First-principles data

| Crystal | Space group | Functional | Remark | Result |
|---|---|---|---|---|
| ordered PbS0.75Se0.25 | P21/m | HSE06 | - | conventional cell volume 436.6 Å³; number of atoms in the cell 16; volume per atom 27.29 Å³ |
| Sn5SSeTe3 | I4mm | PET-OMAD-S (machine-learned potential) | - | conventional cell volume (20 atoms) 573.6 Å³; volume per atom 28.68 Å³ |
| Na3GaS3 | P21/c | r2SCAN | - | conventional cell volume (28 atoms) 622.4 Å³; volume per atom 22.23 Å³ |
| CrRh2Al8 | Immm | r2SCAN | - | conventional cell volume 323.4 Å³; number of formula units Z 2 |
| orthorhombic RuB2 | - | r2SCAN | - | conventional cell volume 53.82 Å³; number of atoms in the cell 6 |
| β-NiZn | Pm-3m | PBEsol | - | conventional cell volume (Z = 1) 22.95 Å³ |
| ZrCoSi4 | Amm2 | PBEsol | - | conventional cell volume 167.0 Å³; number of formula units Z 2; volume per atom 13.92 Å³ |
| Fe7PtPd6 | P4/mmm | SevenNet-l3i5 (machine-learned potential) | - | conventional cell volume 196.9 Å³; number of atoms in the cell 14; volume per atom 14.06 Å³ |
| ordered HgTe0.5Se0.5 | P-4m2 | PET-OMat-S+D3(BJ) (machine-learned potential) | - | conventional cell volume 129.3 Å³; number of atoms in the cell 4 |
| ScMgLa2 | Pmm2 | HSE06 | - | conventional cell volume (Z = 1) 123.1 Å³ |
| Ce2WN4 | I4/mmm | r2SCAN | - | conventional cell volume 191.8 Å³; number of atoms in the cell 14 |
| K2NaNpF6 | P21/c | r2SCAN | - | conventional cell volume 348.2 Å³; number of formula units Z 2 |
| Ba2PbSrO4 | Cmmm | MS0 | - | conventional cell volume (Z = 2) 311.2 Å³ |
| Ag5CuO2Te | P4/mmm | r2SCAN | doubtful: it relaxed to a cell whose proportions differ from the given one's by over 8% | conventional cell volume 177.0 Å³; number of atoms in the cell 9; volume per atom 19.67 Å³ |
| ZnPtSn | F-43m | WC | - | conventional cell volume (12 atoms) 236.0 Å³; volume per atom 19.67 Å³ |
| BaCaTi2O6 | Fm-3m | PET-OMat-S+D3(BJ) (machine-learned potential) | - | conventional cell volume 489.0 Å³; number of formula units Z 4 |